{"formula": "rhombohedral BiAlO3", "sg": "R3c", "case": "Cu substituting for Bi, 1 in 8", "xc": "TM", "remark": "doubtful: it includes the strain energy of another functional's geometry", "substitution energy [eV]": 4.0}